Calculated properties

cubic tin disulfide (SnS2) [Fd-3m, cubic] by r2SCAN+rVV10 -> cell volume 1114 Å³, number of formula units Z 16, volume per atom 23.21 Å³